crystal	space group	theory	result
NaF2	C2/m	DFT-r2SCAN	unit cell volume (12 atoms) 150.2 Å³; volume per atom 12.52 Å³
LiPSr	P6₃/mmc	DFT-r2SCAN	unit cell volume 133.3 Å³; number of formula units Z 2
Hg₂O₃Zn	P2₁/c	r²SCAN+rVV10	unit cell volume (Z = 4) 335.5 Å³
Cl₆CuNb	Cm	r²SCAN+D4	unit cell volume 391.0 Å³; number of formula units Z 2
Ba3NiO4	I4/mmm	r²SCAN+U	unit cell volume (Z = 4) 614.7 Å³
B₂O₆PbSn	R-3	optPBE-vdW	unit cell volume (hexagonal axes, 30 atoms) 376.1 Å³
Sr5Ga2Bi6	Pbam	r²SCAN+rVV10	unit cell volume 892.6 Å³; number of atoms in the cell 26; volume per atom 34.33 Å³
Rh	Fm-3m	DFT-PBE	unit cell volume 56.57 Å³; number of atoms in the cell 4; volume per atom 14.14 Å³
monoclinic tetrathiafulvalene (C₆H₄S₄)	-	r²SCAN+rVV10	unit cell volume (28 atoms) 377.4 Å³
ZnAt2	P63mc	r²SCAN+rVV10	unit cell volume 209.0 Å³; number of atoms in the cell 6; volume per atom 34.83 Å³
ordered Ta₀.₈Nb₀.₂N	P-6m2	DFT-PBEsol	unit cell volume 106.3 Å³; number of atoms in the cell 10
AgSi3	P-6m2	DFT-PBE	unit cell volume (4 atoms) 62.91 Å³; volume per atom 15.73 Å³
Al₄As₃GaP₂	Imm2	DFT-r2SCAN	unit cell volume 437.5 Å³; number of atoms in the cell 20
wurtzite MgSe	P6₃mc	DFT-r2SCAN	unit cell volume 104.8 Å³; number of atoms in the cell 4; volume per atom 26.19 Å³
Hf₂NSnZr	Cmcm	DFT-r2SCAN	unit cell volume 355.8 Å³; number of formula units Z 4; volume per atom 17.79 Å³
AgBr₈CsFe₂	P-3	r²SCAN+U+rVV10	unit cell volume (12 atoms) 376.4 Å³